{"formula": "VPt7", "sg": "Fm-3m", "case": "at 8 GPa", "xc": "PBEsol", "density of states within about 0.2 eV of the Fermi level [states/eV per atom]": 1.362, "spin polarisation near the Fermi level [%]": 27.46, "largest spin moment on one atom [μB]": 1.163}
{"formula": "AuAsSe", "sg": "No. 14", "xc": "HSE06", "theoretical least direct gap [eV]": 0.92, "theoretical band gap with spin-orbit coupling [eV]": 0.40, "theoretical least direct gap with spin-orbit coupling [eV]": 0.93}
{"formula": "Ba4Sr12LaAsS16", "sg": "P-1", "xc": "r²SCAN+rVV10", "theoretical band gap [eV]": 1.7}
{"formula": "FeCoB", "sg": "No. 69", "case": "(001) face", "xc": "PBEsol", "work function [eV]": 5.3}
{"formula": "K3NaTl2Cl6", "sg": "No. 12", "xc": "r²SCAN+rVV10", "mean electron mass [m_e]": 0.66}
{"formula": "Sr5Ti2N6", "sg": "C2/c", "case": "La on Sr's site, site 8f at 0.16 0.38 0.72, in the growth that favours it most", "xc": "r²SCAN with HSE06 band edges", "remark": "further charges may be stable", "formation energy with Fermi level at valence band top (charge +1) [eV]": -1.48, "formation energy with Fermi level at valence band top (charge 0) [eV]": 0.75}
{"formula": "CuBS2", "sg": "No. 4", "case": "(10-1) face, terminated by B over S", "xc": "r2SCAN", "tensile surface stress averaged over directions [N/m]": -0.3}
{"formula": "NaBa4Sb3O12", "sg": "No. 229", "case": "point defect Na_Sb, at the allowed chemical potentials that minimize its formation energy", "xc": "r²SCAN with HSE06 band edges", "formation energy with Fermi level at valence band top (charge -1) [eV]": 6.16, "formation energy with Fermi level at valence band top (charge -2) [eV]": 7.58, "formation energy with Fermi level at valence band top (charge -3) [eV]": 10.04, "formation energy with Fermi level at valence band top (charge -4) [eV]": 12.89}